Calculated properties

- Ir$_5$Ta (Cmmm, no. 65): r2SCAN+rVV10 conventional cell volume 174.4 Å³, number of atoms in the cell 12, volume per atom 14.53 Å³